{"compound": "LiTaRu2", "space_group": "Fm-3m", "method": "r²SCAN", "crystallographic density Dx [g/cm3]": 11.57, "cohesive energy Ec [eV/atom]": 5.74, "DOS at the Fermi level [per eV per atom]": 0.77}
{"compound": "(CNCl)3(CO2)", "space_group": "Pmm2", "method": "r²SCAN", "crystallographic density Dx [g/cm3]": 1.57, "signed distance to the hull of all other phases (positive above) [meV/atom]": 345, "cohesive energy Ec [eV/atom]": 4.61}
{"compound": "Fe1 Li1 O3", "space_group": "R3c", "method": "r2SCAN+U", "crystallographic density Dx [g/cm3]": 4.19, "signed distance to the hull of all other phases (positive above) [meV/atom]": 237}
{"compound": "Ga2 Mn1", "space_group": "I4/mmm", "method": "r²SCAN", "crystallographic density Dx [g/cm3]": 7.15, "signed distance to the hull of all other phases (positive above) [meV/atom]": 148, "cohesive energy Ec [eV/atom]": 3.00, "DOS at the Fermi level [per eV per atom]": 0.33}
{"compound": "Cs3 S3 Sb1", "space_group": "R3m", "method": "r²SCAN", "crystallographic density Dx [g/cm3]": 3.83, "signed distance to the hull of all other phases (positive above) [meV/atom]": 51, "cohesive energy Ec [eV/atom]": 3.05}
{"compound": "Bi1 Sb1 Te3", "space_group": "R3m", "method": "r2SCAN+rVV10", "crystallographic density Dx [g/cm3]": 6.98, "signed distance to the hull of all other phases (positive above) [meV/atom]": 2, "cohesive energy Ec [eV/atom]": 2.77}
{"compound": "Li2 O2 Pt1", "space_group": "Immm", "method": "r²SCAN", "crystallographic density Dx [g/cm3]": 7.61, "signed distance to the hull of all other phases (positive above) [meV/atom]": 24}
{"compound": "Cs1 Mo2 Nb1 S6", "space_group": "P-62m", "method": "r2SCAN+rVV10", "crystallographic density Dx [g/cm3]": 4.19, "signed distance to the hull of all other phases (positive above) [meV/atom]": -65, "cohesive energy Ec [eV/atom]": 5.06}
{"compound": "Ba2 O6 Pa1 Tm1", "space_group": "Fm-3m", "method": "r²SCAN", "crystallographic density Dx [g/cm3]": 7.68}
{"compound": "PbO", "space_group": "P-43m", "method": "r2SCAN+rVV10", "crystallographic density Dx [g/cm3]": 9.94, "signed distance to the hull of all other phases (positive above) [meV/atom]": 132, "cohesive energy Ec [eV/atom]": 4.11, "experimental value": "PbO (litharge (tetragonal), P4/nmm): density 9.3 g/cm³; PbO (phase not stated): cohesive energy 661.5 kJ/mol (298.15 K, atomisation enthalpy at 298 K)"}
{"compound": "ErAuGe", "space_group": "P63mc", "method": "GGA-PBE", "crystallographic density Dx [g/cm3]": 11.64, "signed distance to the hull of all other phases (positive above) [meV/atom]": -75, "DOS at the Fermi level [per eV per atom]": 0.14}
{"compound": "rock-salt ScN", "space_group": "Fm-3m", "system": "-2.4% biaxial strain in the (001) plane", "method": "r²SCAN", "crystallographic density Dx [g/cm3]": 4.457, "nearest-neighbor distance averaged over all atoms [angstrom]": 2.195, "shortest N–neighbor distance in the first coordination shell [angstrom]": 2.195, "longest N bond length in the first coordination shell [angstrom]": 2.279, "(001) out-of-plane strain [%]": 1.348, "experimental value": "unstrained ScN (B1, Fm-3m): density 4.21 g/cm³"}